Calculated properties

Crystal  Space group  Theory  Unit cell volume (12 atoms) [Å³]
Sr3CaMg8  P3m1  PET-MAD-S 1.6 (machine-learned potential)  375.2